Simulation summary

## Au$_{2}$Ag$_{7}$ (space group P-31m, no. 162)
MS-B86bl results
unit cell volume: 154.0 Å³
number of atoms in the cell: 9

## RuRh2In3 (space group I4/mmm)
PET-MAD-S 1.6 (machine-learned potential) results
unit cell volume (24 atoms): 395.0 Å³
volume per atom: 16.46 Å³

## Mg2SiGeSb4 (space group I-4)
SG4 results
unit cell volume: 485.2 Å³
number of formula units Z: 2

## Sc$_{5}$Au (space group C2/m, no. 12)
r²SCAN+D3(BJ) results
unit cell volume: 269.3 Å³
number of atoms in the cell: 12

## Ba$_{3}$GeO$_{4}$ (space group Pmn2$_{1}$, no. 31)
DFT (r2SCAN) results
unit cell volume: 326.6 Å³
number of formula units Z: 2

## Ba$_{2}$ZnNSb (space group P2$_{1}$/m, no. 11)
DFT (r2SCAN) results
unit cell volume (Z = 2): 288.2 Å³

## cadmium sulphide (CdS) (space group R3m, no. 160)
DFT (r2SCAN) results
unit cell volume (hexagonal axes): 761.9 Å³
number of formula units Z: 15

## Ca2RuH6 (space group Fm-3m)
DFT-PBEsol results
unit cell volume (Z = 4): 360.9 Å³

## CaLaAu$_{4}$ (space group Imm2, no. 44)
DFT-PBEsol results
unit cell volume: 268.6 Å³
number of formula units Z: 2

## ordered In$_{0.2}$Ga$_{0.8}$As (space group R3m, no. 160)
DFT-PBE results
unit cell volume (hexagonal axes, 30 atoms): 746.9 Å³
volume per atom: 24.90 Å³

## LiCuGa$_{2}$SeS$_{3}$ (space group P1, no. 1)
hybrid DFT (HSE06) results
unit cell volume: 161.3 Å³
number of formula units Z: 1

## BaPd$_{2}$P$_{4}$ (space group I4/mmm, no. 139)
PET-OMat-S (machine-learned potential) results
unit cell volume (14 atoms): 283.3 Å³

## CsCl-type NiMn
DFT (r2SCAN) results
unit cell volume (2 atoms): 24.82 Å³

## rosiaite (lead metaantimonate)
r²SCAN+rVV10+SOC results
unit cell volume: 130.5 Å³
number of formula units Z: 1
volume per atom: 14.50 Å³

## IrPdGe2 (space group Pmn21)
DFT (r2SCAN) results
unit cell volume: 126.2 Å³
number of formula units Z: 2

## Cr$_{4}$Zn$_{2}$CAs (space group P-3m1, no. 164)
PET-OMat-S (machine-learned potential) results
unit cell volume (Z = 1): 98.40 Å³